Calculated properties

We ran DFT (r2SCAN) on CaMgPtSn [Amm2] and found that its stiffness matrix element C44 is 30.9 GPa, its stiffness matrix element C55 is 31.0 GPa and its stiffness matrix element C66 is 58.5 GPa.

We ran DFT (r2SCAN) on Ba2Hf3O8 [C2/m] and found that its stiffness matrix element C44 is 54.5 GPa, its stiffness matrix element C55 is 53.1 GPa, its stiffness matrix element C66 is 20.0 GPa, its stiffness matrix element C15 is -1.0 GPa, its stiffness matrix element C25 is -2.0 GPa and its stiffness matrix element C35 is -19.0 GPa.

When TaPdAu [Imm2] is calculated with DFT (r2SCAN), the stiffness matrix element C11 is 290 GPa, the stiffness matrix element C12 is 212 GPa, the stiffness matrix element C13 is 125 GPa, the stiffness matrix element C22 is 297 GPa, the stiffness matrix element C23 is 174 GPa and the stiffness matrix element C33 is 376 GPa.

When Ba8Mg2Ag [C2/m] is calculated with DFT (r2SCAN), the stiffness matrix element C11 is 19.2 GPa, the stiffness matrix element C12 is 8.5 GPa, the stiffness matrix element C13 is 8.0 GPa, the stiffness matrix element C22 is 20.1 GPa, the stiffness matrix element C23 is 7.4 GPa and the stiffness matrix element C33 is 21.1 GPa.

When AgCu3F6 [C2/m] is calculated with DFT (r2SCAN), the stiffness matrix element C46 is -5.2 GPa.

When Ba2Sr3Ca2 [C2/m] is calculated with DFT (r2SCAN), the stiffness matrix element C46 is 0.0 GPa.

We ran r2SCAN+U on Bi6FeNb3O18 [P1] and found that its stiffness matrix element C44 is 50.7 GPa, its stiffness matrix element C55 is 61.0 GPa, its stiffness matrix element C66 is 45.1 GPa, its stiffness matrix element C14 is -2.5 GPa, its stiffness matrix element C15 is -3.3 GPa and its stiffness matrix element C16 is 3.6 GPa.

When CrPd6Bi [P4/mmm] is calculated with DFT (r2SCAN), the stiffness matrix element C11 is 197 GPa, the stiffness matrix element C12 is 136 GPa, the stiffness matrix element C13 is 133 GPa, the stiffness matrix element C33 is 192 GPa, the stiffness matrix element C44 is 62.5 GPa and the stiffness matrix element C66 is 61.3 GPa.

We ran DFT (r2SCAN) on MnIrPdAl [I-4m2] and found that its stiffness matrix element C11 is 296 GPa, its stiffness matrix element C12 is 113 GPa, its stiffness matrix element C13 is 175 GPa, its stiffness matrix element C33 is 244 GPa, its stiffness matrix element C44 is 118 GPa and its stiffness matrix element C66 is 89.9 GPa.

When Mn3CAs [Cmcm] is calculated with DFT (r2SCAN), the stiffness matrix element C11 is 170 GPa, the stiffness matrix element C12 is 66.6 GPa, the stiffness matrix element C13 is 69.2 GPa, the stiffness matrix element C22 is 128 GPa, the stiffness matrix element C23 is 46.1 GPa and the stiffness matrix element C33 is 215 GPa.

When Ga2AlCrS6 [C2/c] is calculated with DFT (r2SCAN), the stiffness matrix element C11 is 140 GPa, the stiffness matrix element C12 is 46.6 GPa, the stiffness matrix element C13 is 51.4 GPa, the stiffness matrix element C22 is 154 GPa, the stiffness matrix element C23 is 57.9 GPa and the stiffness matrix element C33 is 159 GPa.

We ran DFT (r2SCAN) on Ba5Si4 [C2/m] and found that its stiffness matrix element C44 is 30.6 GPa, its stiffness matrix element C55 is 15.5 GPa, its stiffness matrix element C66 is 22.8 GPa, its stiffness matrix element C15 is -5.2 GPa, its stiffness matrix element C25 is 1.0 GPa and its stiffness matrix element C35 is -14.3 GPa.

When Mg2In [Pmmn] is calculated with DFT (r2SCAN), the stiffness matrix element C44 is 17.3 GPa, the stiffness matrix element C55 is 23.9 GPa and the stiffness matrix element C66 is 19.3 GPa.

When C5H4O3 [P21/c] is calculated with r2SCAN+rVV10, the stiffness matrix element C44 is 8.1 GPa, the stiffness matrix element C55 is 18.2 GPa, the stiffness matrix element C66 is 12.2 GPa, the stiffness matrix element C15 is 12.9 GPa, the stiffness matrix element C25 is 5.0 GPa and the stiffness matrix element C35 is 4.3 GPa.

When Hf5In [Cmmm] is calculated with DFT (r2SCAN), the stiffness matrix element C44 is 72.7 GPa, the stiffness matrix element C55 is 94.6 GPa and the stiffness matrix element C66 is 65.5 GPa.

When LaAuZn2 [Cmcm] is calculated with DFT (r2SCAN), the stiffness matrix element C11 is 136 GPa, the stiffness matrix element C12 is 56.7 GPa, the stiffness matrix element C13 is 64.9 GPa, the stiffness matrix element C22 is 138 GPa, the stiffness matrix element C23 is 62.5 GPa and the stiffness matrix element C33 is 98.4 GPa.

We ran r2SCAN+rVV10 on C10H10Br8N2Sn [P-1] and found that its stiffness matrix element C24 is 3.6 GPa, its stiffness matrix element C25 is 1.2 GPa, its stiffness matrix element C26 is 1.4 GPa, its stiffness matrix element C34 is -1.2 GPa, its stiffness matrix element C35 is -0.5 GPa and its stiffness matrix element C36 is 0.2 GPa.

We ran DFT (r2SCAN) on Fe2CoSi [P4mm] and found that its stiffness matrix element C11 is 312 GPa, its stiffness matrix element C12 is 165 GPa, its stiffness matrix element C13 is 150 GPa, its stiffness matrix element C33 is 368 GPa, its stiffness matrix element C44 is 136 GPa and its stiffness matrix element C66 is 141 GPa.

When CdO [F-43m] is calculated with DFT (r2SCAN), the stiffness matrix element C11 is 115 GPa, the stiffness matrix element C12 is 103 GPa and the stiffness matrix element C44 is 28.8 GPa.

When CuGa2SeS3 [P1] is calculated with DFT (r2SCAN), the stiffness matrix element C45 is -0.6 GPa, the stiffness matrix element C46 is -0.6 GPa and the stiffness matrix element C56 is 1.7 GPa.

When V3Fe5 [Cmmm] is calculated with DFT (r2SCAN), the stiffness matrix element C44 is 84.9 GPa, the stiffness matrix element C55 is 108 GPa and the stiffness matrix element C66 is 111 GPa.

We ran r2SCAN+U on Na2CoU2(C2O4)6·4H2O [P-1] and found that its stiffness matrix element C11 is 110 GPa, its stiffness matrix element C12 is 17.7 GPa, its stiffness matrix element C13 is 22.2 GPa, its stiffness matrix element C22 is 91.1 GPa, its stiffness matrix element C23 is 26.9 GPa and its stiffness matrix element C33 is 68.5 GPa.

We ran DFT (r2SCAN) on BaCaAlF7 [P2/c] and found that its stiffness matrix element C11 is 105 GPa, its stiffness matrix element C12 is 51.3 GPa, its stiffness matrix element C13 is 43.8 GPa, its stiffness matrix element C22 is 101 GPa, its stiffness matrix element C23 is 41.7 GPa and its stiffness matrix element C33 is 144 GPa.

When GaRhO3 [R-3] is calculated with DFT (r2SCAN), the stiffness matrix element C11 is 381 GPa, the stiffness matrix element C12 is 181 GPa, the stiffness matrix element C13 is 174 GPa, the stiffness matrix element C33 is 312 GPa, the stiffness matrix element C44 is 109 GPa and the stiffness matrix element C14 is 2.7 GPa.